Computed values

formula & space group & functional & result \\
\hline
Ga2Pd4Mg3 & P-3m1, No. 164 & r2SCAN & second-order elastic constant C11 189 GPa; second-order elastic constant C12 99.5 GPa; second-order elastic constant C13 64.9 GPa; second-order elastic constant C33 185 GPa; second-order elastic constant C44 29.4 GPa; second-order elastic constant C14 -31.8 GPa \\
BaSc2Se4O12 & P-1, No. 2 & r2SCAN & second-order elastic constant C44 26.6 GPa; second-order elastic constant C55 21.5 GPa; second-order elastic constant C66 27.3 GPa; second-order elastic constant C14 -2.0 GPa; second-order elastic constant C15 0.1 GPa; second-order elastic constant C16 4.7 GPa \\
AlCa5 & C2/m, No. 12 & r2SCAN & second-order elastic constant C46 -3.5 GPa \\
C20H34N6NiO4 & P-1, No. 2 & r2SCAN+rVV10 & second-order elastic constant C45 -3.3 GPa; second-order elastic constant C46 0.8 GPa; second-order elastic constant C56 -3.1 GPa \\
IrPd2Al4 & Cmmm & r2SCAN & second-order elastic constant C11 241 GPa; second-order elastic constant C12 128 GPa; second-order elastic constant C13 123 GPa; second-order elastic constant C22 298 GPa; second-order elastic constant C23 90.7 GPa; second-order elastic constant C33 257 GPa \\
VAgRb2S4 & Fddd, No. 70 & r2SCAN+rVV10 & second-order elastic constant C44 4.7 GPa; second-order elastic constant C55 6.1 GPa; second-order elastic constant C66 13.6 GPa \\
Mg3Ag2Ga & P4/mmm & r2SCAN & second-order elastic constant C11 74.5 GPa; second-order elastic constant C12 62.5 GPa; second-order elastic constant C13 57.1 GPa; second-order elastic constant C33 80.3 GPa; second-order elastic constant C44 52.5 GPa; second-order elastic constant C66 44.7 GPa \\
Mn2Ga5 & P4/mbm & r2SCAN & second-order elastic constant C11 181 GPa; second-order elastic constant C12 53.2 GPa; second-order elastic constant C13 28.9 GPa; second-order elastic constant C33 186 GPa; second-order elastic constant C44 48.5 GPa; second-order elastic constant C66 65.3 GPa \\
CsYSeO3Cl2 & P2_1/c, No. 14 & r2SCAN+rVV10 & second-order elastic constant C44 4.6 GPa; second-order elastic constant C55 8.1 GPa; second-order elastic constant C66 13.7 GPa; second-order elastic constant C15 0.9 GPa; second-order elastic constant C25 1.2 GPa; second-order elastic constant C35 4.3 GPa \\
Au4Ag3 & Immm, No. 71 & r2SCAN & second-order elastic constant C44 38.9 GPa; second-order elastic constant C55 15.3 GPa; second-order elastic constant C66 37.8 GPa \\
CdTbRbTe3 & Cmcm, No. 63 & r2SCAN+rVV10 & second-order elastic constant C11 56.2 GPa; second-order elastic constant C12 13.9 GPa; second-order elastic constant C13 11.0 GPa; second-order elastic constant C22 27.6 GPa; second-order elastic constant C23 8.9 GPa; second-order elastic constant C33 65.0 GPa \\
Ca14Zn4Al12O35 & F23 & r2SCAN & second-order elastic constant C11 186 GPa; second-order elastic constant C12 86.7 GPa; second-order elastic constant C44 56.6 GPa \\
AlTi4Ge6Si & I-4m2, No. 119 & r2SCAN & second-order elastic constant C11 253 GPa; second-order elastic constant C12 94.5 GPa; second-order elastic constant C13 54.6 GPa; second-order elastic constant C33 197 GPa; second-order elastic constant C44 88.4 GPa; second-order elastic constant C66 121 GPa \\
Mn4CsCl9 & I4_1/a, No. 88 & r2SCAN+U+rVV10 & second-order elastic constant C11 38.1 GPa; second-order elastic constant C12 13.8 GPa; second-order elastic constant C13 17.8 GPa; second-order elastic constant C33 33.7 GPa; second-order elastic constant C44 15.5 GPa; second-order elastic constant C66 12.0 GPa \\
C15H17ClN2O & P-1, No. 2 & r2SCAN+rVV10 & second-order elastic constant C11 21.6 GPa; second-order elastic constant C12 6.4 GPa; second-order elastic constant C13 7.2 GPa; second-order elastic constant C22 32.3 GPa; second-order elastic constant C23 12.9 GPa; second-order elastic constant C33 38.0 GPa \\
ZnMgS2 & P-4m2, No. 115 & r2SCAN & second-order elastic constant C11 114 GPa; second-order elastic constant C12 32.6 GPa; second-order elastic constant C13 57.6 GPa; second-order elastic constant C33 91.7 GPa; second-order elastic constant C44 36.5 GPa; second-order elastic constant C66 14.7 GPa \\
Ba2Cu2GaF12 & P-1 & r2SCAN & second-order elastic constant C24 1.0 GPa; second-order elastic constant C25 0.6 GPa; second-order elastic constant C26 -3.1 GPa; second-order elastic constant C34 -3.1 GPa; second-order elastic constant C35 -3.0 GPa; second-order elastic constant C36 -3.5 GPa \\
CdRbB3O6 & C2/c, No. 15 & r2SCAN & second-order elastic constant C44 8.0 GPa; second-order elastic constant C55 12.6 GPa; second-order elastic constant C66 20.2 GPa; second-order elastic constant C15 -20.1 GPa; second-order elastic constant C25 -5.3 GPa; second-order elastic constant C35 1.6 GPa \\
La2Co2Si2C & C2/m & r2SCAN & second-order elastic constant C44 74.0 GPa; second-order elastic constant C55 38.9 GPa; second-order elastic constant C66 50.5 GPa; second-order elastic constant C15 -5.8 GPa; second-order elastic constant C25 6.8 GPa; second-order elastic constant C35 -26.1 GPa \\
Au2Ca3Sr2 & C2/m, No. 12 & r2SCAN & second-order elastic constant C11 28.5 GPa; second-order elastic constant C12 21.4 GPa; second-order elastic constant C13 18.7 GPa; second-order elastic constant C22 42.7 GPa; second-order elastic constant C23 21.1 GPa; second-order elastic constant C33 33.4 GPa \\
La3Ti3O8Se2 & P21/m & r2SCAN+U & second-order elastic constant C11 155 GPa; second-order elastic constant C12 74.4 GPa; second-order elastic constant C13 83.1 GPa; second-order elastic constant C22 198 GPa; second-order elastic constant C23 86.5 GPa; second-order elastic constant C33 160 GPa \\
n = 2 Ruddlesden–Popper Ti2Sr3O7 & - & r2SCAN & second-order elastic constant C11 293 GPa; second-order elastic constant C12 81.4 GPa; second-order elastic constant C13 91.4 GPa; second-order elastic constant C33 273 GPa; second-order elastic constant C44 83.0 GPa; second-order elastic constant C66 102 GPa \\
Cu3KSe2 & C2/m, No. 12 & r2SCAN & second-order elastic constant C44 14.6 GPa; second-order elastic constant C55 18.1 GPa; second-order elastic constant C66 11.7 GPa; second-order elastic constant C15 -6.6 GPa; second-order elastic constant C25 3.5 GPa; second-order elastic constant C35 3.8 GPa \\
In4RhLa & Cmcm, No. 63 & r2SCAN & second-order elastic constant C11 128 GPa; second-order elastic constant C12 40.9 GPa; second-order elastic constant C13 66.8 GPa; second-order elastic constant C22 125 GPa; second-order elastic constant C23 56.2 GPa; second-order elastic constant C33 100 GPa \\
ScO & R-3m, No. 166 & r2SCAN & second-order elastic constant C11 206 GPa; second-order elastic constant C12 77.4 GPa; second-order elastic constant C13 99.6 GPa; second-order elastic constant C33 330 GPa; second-order elastic constant C44 54.6 GPa; second-order elastic constant C14 -7.6 GPa \\
SnFr6Cl8 & R-3, No. 148 & r2SCAN+rVV10 & second-order elastic constant C15 -0.6 GPa \\
Zr2HfY3N6 & C2/m, No. 12 & r2SCAN & second-order elastic constant C11 421 GPa; second-order elastic constant C12 108 GPa; second-order elastic constant C13 121 GPa; second-order elastic constant C22 422 GPa; second-order elastic constant C23 122 GPa; second-order elastic constant C33 419 GPa \\
Zr5BBi3 & P63/mcm & r2SCAN & second-order elastic constant C11 196 GPa; second-order elastic constant C12 70.3 GPa; second-order elastic constant C13 59.3 GPa; second-order elastic constant C33 201 GPa; second-order elastic constant C44 60.9 GPa \\
Cd3MgO4 & P-43m, No. 215 & r2SCAN & second-order elastic constant C11 125 GPa; second-order elastic constant C12 105 GPa; second-order elastic constant C44 37.5 GPa \\
CaYAgTe3 & P21/m & r2SCAN+rVV10 & second-order elastic constant C11 54.3 GPa; second-order elastic constant C12 23.7 GPa; second-order elastic constant C13 35.9 GPa; second-order elastic constant C22 88.9 GPa; second-order elastic constant C23 29.0 GPa; second-order elastic constant C33 56.6 GPa \\
C4H12ORe & C2/c, No. 15 & r2SCAN+rVV10 & second-order elastic constant C44 9.9 GPa; second-order elastic constant C55 7.0 GPa; second-order elastic constant C66 8.9 GPa; second-order elastic constant C15 0.3 GPa; second-order elastic constant C25 -0.1 GPa; second-order elastic constant C35 -0.1 GPa \\
AlPS4 & P21/c & r2SCAN+rVV10 & second-order elastic constant C44 14.4 GPa; second-order elastic constant C55 21.1 GPa; second-order elastic constant C66 17.6 GPa; second-order elastic constant C15 -4.7 GPa; second-order elastic constant C25 -5.2 GPa; second-order elastic constant C35 -9.1 GPa \\